Computed values

crystal	space group	functional	result
1T-Gd2CBr2	-	r2SCAN+rVV10	theoretical density 6.62 g/cm^3; energy above the convex hull of competing phases 15 meV/atom; cohesive energy E_c 5.31 eV/atom
tetragonal AgPoI	P4/nmm	r2SCAN+rVV10	net magnetization 0.00 Bohr magnetons per atom